Cs2Nb3Cl9 [C2/m] by r2SCAN+rVV10 → conventional cell volume (Z = 4) 1553 Å³, volume per atom 27.74 Å³
Os1 S24 Ti7 [Cm] by r2SCAN+rVV10 → conventional cell volume (64 atoms) 1197 Å³
Co1 Ni2 Ru1 Si8 [P4/mmm] by BLYP → conventional cell volume 176.0 Å³, number of formula units Z 1, volume per atom 14.67 Å³
Cs1 I6 In1 Sr1 [P312] by DFT-r2SCAN → conventional cell volume (Z = 1) 480.7 Å³
Ba2HgWO6 [R-3] by DFT-r2SCAN → conventional cell volume (hexagonal axes, 30 atoms) 452.7 Å³, volume per atom 15.09 Å³
Li2 Pt5 Zn5 [Cmm2] by DFT-PBEsol → conventional cell volume (Z = 2) 394.2 Å³
As1 K1 Li1 Tl1 [R3m] by DFT-PBEsol → conventional cell volume (hexagonal axes) 332.0 Å³, number of atoms in the cell 12, volume per atom 27.66 Å³
O8 Si1 Sn3 [P3m1] by rigid-ion Morse (force field) → conventional cell volume (12 atoms) 306.7 Å³